Calculated properties

According to r²SCAN, dysprosium metaborate (No. 5) (remark: 4f moments left out) has a total spin moment per formula unit of 0.00 μB.